We ran DFT (r2SCAN) on half-Heusler hafnium nickel stannide and found that its electrons per atom (filled shells, Sn 5p) is 3.1 and its band centre from the valence band top (filled shells, Sn 5p) is -2.73 eV.
When BaCaPdAu [R3m, rhombohedral] is calculated with DFT (r2SCAN), the electrons per atom (filled shells, Ba 5p) is 6.0, the band centre from the Fermi level (filled shells, Ba 5p) is -14.02 eV, the electrons per atom (filled shells, Pd 4d) is 9.7, the band centre from the Fermi level (filled shells, Pd 4d) is -2.56 eV, the electrons per atom (filled shells, Au 5d) is 9.8 and the band centre from the Fermi level (filled shells, Au 5d) is -4.75 eV.
We ran DFT (r2SCAN) on rhodium(III) fluoride [Cmc21, orthorhombic] and found that its electrons per atom (filled shells, Rh 4d) is 7.0, its band centre from the valence band top (filled shells, Rh 4d) is -2.25 eV, its electrons per atom (filled shells, F 2p) is 5.5 and its band centre from the valence band top (filled shells, F 2p) is -4.92 eV.
We ran r²SCAN+rVV10 on Na4CaSi2Te6 [C2, monoclinic] and found that its electrons per atom (filled shells, Si 3p) is 2.5, its electrons per atom (filled shells, Te 5s) is 1.8, its band centre from the valence band top (filled shells, Te 5s) is -10.10 eV, its electrons per atom (filled shells, Te 5p) is 4.8 and its band centre from the valence band top (filled shells, Te 5p) is -1.43 eV.
We ran r²SCAN+rVV10 on Ca2PtSb2 [C2/m, monoclinic] and found that its electrons per atom (filled shells, Pt 5d) is 9.3, its band centre from the Fermi level (filled shells, Pt 5d) is -3.55 eV, its electrons per atom (filled shells, Sb 5s) is 1.7, its band centre from the Fermi level (filled shells, Sb 5s) is -9.82 eV, its electrons per atom (filled shells, Sb 5p) is 4.1 and its band centre from the Fermi level (filled shells, Sb 5p) is -3.16 eV.
We ran DFT (r2SCAN) on CoIrGa2 [Fm-3m] and found that its electrons per atom (filled shells, Co 3d) is 7.9, its band centre from the Fermi level (filled shells, Co 3d) is -1.88 eV, its electrons per atom (filled shells, Ir 5d) is 8.1, its band centre from the Fermi level (filled shells, Ir 5d) is -3.30 eV, its electrons per atom (filled shells, Ga 4s) is 1.0 and its band centre from the Fermi level (filled shells, Ga 4s) is -8.14 eV.
When Cs2PuO3 [Cmc21, orthorhombic] is calculated with r²SCAN+U, the electrons per atom (filled shells, Cs 5p) is 5.9, the band centre from the valence band top (filled shells, Cs 5p) is -8.33 eV, the electrons per atom (filled shells, Pu 6d) is 1.7, the band centre from the valence band top (filled shells, Pu 6d) is -2.71 eV, the electrons per atom (filled shells, Pu 5f) is 4.7 and the band centre from the valence band top (filled shells, Pu 5f) is -1.34 eV.
We ran DFT (r2SCAN) on LaPt2Si2 [P21/c, monoclinic] and found that its electrons per atom (filled shells, Si 3p) is 2.8 and its band centre from the Fermi level (filled shells, Si 3p) is -3.90 eV.
When LiCdTeI [R3m] is calculated with r²SCAN+rVV10, the electrons per atom (filled shells, Cd 4d) is 10, the band centre from the valence band top (filled shells, Cd 4d) is -8.13 eV, the electrons per atom (filled shells, Te 5s) is 1.9, the band centre from the valence band top (filled shells, Te 5s) is -10.37 eV, the electrons per atom (filled shells, Te 5p) is 5.1 and the band centre from the valence band top (filled shells, Te 5p) is -1.54 eV.
When Fr2Na3I5 [C2/m] is calculated with r²SCAN+rVV10, the electrons per atom (filled shells, I 5p) is 5.7 and the band centre from the valence band top (filled shells, I 5p) is -0.83 eV.
When Sr6As2PSe [P21/c, monoclinic] is calculated with r²SCAN+rVV10, the electrons per atom (filled shells, As 4s) is 1.8, the band centre from the Fermi level (filled shells, As 4s) is -10.31 eV, the electrons per atom (filled shells, As 4p) is 4.9, the band centre from the Fermi level (filled shells, As 4p) is -2.19 eV, the electrons per atom (filled shells, P 3p) is 4.9 and the band centre from the Fermi level (filled shells, P 3p) is -2.34 eV.
When TiTaWRu [P4mm, tetragonal] is calculated with DFT (r2SCAN), the electrons per atom (filled shells, Ti 3d) is 2.8, the band centre from the Fermi level (filled shells, Ti 3d) is -1.90 eV, the electrons per atom (filled shells, Ta 5d) is 3.9, the band centre from the Fermi level (filled shells, Ta 5d) is -2.81 eV, the electrons per atom (filled shells, W 5d) is 5.1 and the band centre from the Fermi level (filled shells, W 5d) is -2.13 eV.
We ran DFT (r2SCAN) on Sc7Au3N2 [Cmmm, orthorhombic] and found that its electrons per atom (filled shells, Sc 3d) is 1.8, its band centre from the Fermi level (filled shells, Sc 3d) is -2.06 eV, its electrons per atom (filled shells, Au 5d) is 9.5, its band centre from the Fermi level (filled shells, Au 5d) is -4.64 eV, its electrons per atom (filled shells, N 2p) is 4.3 and its band centre from the Fermi level (filled shells, N 2p) is -4.25 eV.
When NbNi6Ge [P-6m2] is calculated with DFT (r2SCAN), the electrons per atom (filled shells, Nb 4d) is 4.4, the band centre from the Fermi level (filled shells, Nb 4d) is -3.54 eV, the electrons per atom (filled shells, Ni 3d) is 8.9, the band centre from the Fermi level (filled shells, Ni 3d) is -2.26 eV, the electrons per atom (filled shells, Ge 4s) is 1.4 and the band centre from the Fermi level (filled shells, Ge 4s) is -10.21 eV.
We ran DFT (r2SCAN) on Sc6CO2N2 [C2/m, monoclinic] and found that its electrons per atom (filled shells, Sc 3d) is 1.6, its band centre from the Fermi level (filled shells, Sc 3d) is -3.26 eV, its electrons per atom (filled shells, C 2p) is 3.5, its band centre from the Fermi level (filled shells, C 2p) is -2.71 eV, its electrons per atom (filled shells, O 2p) is 5.0 and its band centre from the Fermi level (filled shells, O 2p) is -6.33 eV.
We ran r²SCAN+rVV10 on Bi [C2/m] and found that its electrons per atom (filled shells, Bi 6s) is 1.9, its band centre from the Fermi level (filled shells, Bi 6s) is -10.84 eV, its electrons per atom (filled shells, Bi 6p) is 3.1 and its band centre from the Fermi level (filled shells, Bi 6p) is -2.66 eV.